Simulation summary

Task: estimate the r2SCAN result for Sr2LaBiO6 (R-3).
Answer: Pugh's ductility index (B/G) 2.22, longitudinal sound velocity vL 5.25 km/s, vt 2.78 km/s, Debye velocity 3.11 km/s, Debye temperature θD 366 K and lower limit of lattice thermal conductivity 0.94 W/mK

Task: estimate the r2SCAN result for Al11O15N (P1) (at 600 K).
Answer: a-axis lattice thermal conductivity 12 W/mK, LTC along the b-axis 13 W/mK and c-axis phonon thermal conductivity kph 12 W/mK